[r²SCAN] La2MgRuC (No. 123): hyperbolic spectral bandwidth Δ(ħω) = 0.00 eV, average interband ε₂ between 800 and 2500 nm = 30